Calculated properties

[PBEsol+DMFT] Ru (Fm-3m): electronic heat capacity coefficient γ = 3.162 mJ/(mol K²); vs lab value: Ru (P63/mmc): Sommerfeld coefficient = 2.95 mJ/(mol K²)
[DFT-r2SCAN] rhombohedral MgZn3(CO3)4 (R-3): vibrational entropy (50 K) = 12 J/(mol K), vibrational entropy (100 K) = 66 J/(mol K), vibrational entropy (200 K) = 194 J/(mol K), vibrational entropy (298 K) = 302 J/(mol K), vibrational entropy (600 K) = 556 J/(mol K), vibrational entropy (1000 K) = 778 J/(mol K)
[DFT-r2SCAN] trigonal SrPdSbO6 (P312): energy above hull = 94 meV/atom, cohesive energy = 4.32 eV/atom, states at Fermi level = 0.58 per eV per atom, unenhanced Sommerfeld coefficient = 12.42 mJ/(mol K²), density = 5.33 g/cm³, formation energy with spin-orbit coupling = -1.485 eV/atom
[PBEsol+DMFT] rhombohedral Nb3N2 (10-11) (R-3c), 4.3 Å film: electronic heat capacity coefficient γ = 3.570 mJ/(mol K²)
[DFT-r2SCAN] orthorhombic Cu2ZnSiS4 (Pmn21): isochoric heat capacity (50 K) = 44.8 J/(mol K), isochoric heat capacity (100 K) = 96.0 J/(mol K), isochoric heat capacity (200 K) = 152.8 J/(mol K), isochoric heat capacity (298 K) = 174.4 J/(mol K), isochoric heat capacity (600 K) = 192.8 J/(mol K), isochoric heat capacity (1000 K) = 196.8 J/(mol K)
[DFT-r2SCAN] CaY2AlO (P4/mmm): energy above hull = 26 meV/atom, cohesive energy = 4.82 eV/atom, states at Fermi level = 0.39 per eV per atom, unenhanced Sommerfeld coefficient = 4.60 mJ/(mol K²), density = 4.08 g/cm³
[r2SCAN, harmonic] L12 Ni3Ge (Pm-3m): ratio of the lowest phonon gap's upper edge to its lower (1 if there is no gap) by r2SCAN = 1, zero-point energy by r2SCAN = 36.0 meV per atom, vibrational entropy at 298 K by r2SCAN = 115.6 J/(mol K)
[DFT-r2SCAN] tetragonal TiNi4Zn5 (P4/mmm): energy above hull = 58 meV/atom, cohesive energy = 3.31 eV/atom, states at Fermi level = 0.44 per eV per atom, unenhanced Sommerfeld coefficient = 10.4 mJ/(mol K²), density = 8.22 g/cm³
[DFT-r2SCAN] trigonal Mg3IrCu2 (P-3m1): energy above hull = 58 meV/atom, cohesive energy = 3.53 eV/atom, states at Fermi level = 0.28 per eV per atom, unenhanced Sommerfeld coefficient = 4.02 mJ/(mol K²), density = 7.26 g/cm³, formation energy with spin-orbit coupling = -0.182 eV/atom
[r2SCAN+rVV10] orthorhombic Sr2SnGeTe5 (Cmc21): energy above hull = 28 meV/atom, cohesive energy = 3.63 eV/atom, states at Fermi level = 0.12 per eV per atom, unenhanced Sommerfeld coefficient = 2.52 mJ/(mol K²), density = 5.59 g/cm³, formation energy with spin-orbit coupling = -0.962 eV/atom
[DFT-r2SCAN] monoclinic PdAuZn6 (C2/m): energy above hull = 61 meV/atom, cohesive energy = 2.26 eV/atom, states at Fermi level = 0.23 per eV per atom, unenhanced Sommerfeld coefficient = 4.24 mJ/(mol K²), density = 9.86 g/cm³, formation energy with spin-orbit coupling = -0.220 eV/atom
[DFT-r2SCAN] rhombohedral Cu3NbSe3S (R3m): vibrational entropy (50 K) = 33.6 J/(mol K), vibrational entropy (100 K) = 98.4 J/(mol K), vibrational entropy (200 K) = 202.4 J/(mol K), vibrational entropy (298 K) = 274.4 J/(mol K), vibrational entropy (600 K) = 408.8 J/(mol K), vibrational entropy (1000 K) = 509.6 J/(mol K)
[DFT-r2SCAN] orthorhombic Zr2NiC (Cmcm): energy above hull = 37 meV/atom, cohesive energy = 6.62 eV/atom, states at Fermi level = 0.44 per eV per atom, unenhanced Sommerfeld coefficient = 4.20 mJ/(mol K²), density = 7.03 g/cm³
[DFT-r2SCAN] Mg3Si2 (P4/mbm): energy above hull = 125 meV/atom, cohesive energy = 2.95 eV/atom, states at Fermi level = 0.23 per eV per atom, unenhanced Sommerfeld coefficient = 2.70 mJ/(mol K²), density = 2.25 g/cm³
[PBEsol+DMFT] tetragonal TiVO4 (I41md): electronic heat capacity coefficient γ = 43.656 mJ/(mol K²)
[DFT-r2SCAN] trigonal Nb6C2N (P-3m1): energy above hull = 5 meV/atom, cohesive energy = 7.25 eV/atom, states at Fermi level = 0.34 per eV per atom, unenhanced Sommerfeld coefficient = 7.20 mJ/(mol K²), density = 7.93 g/cm³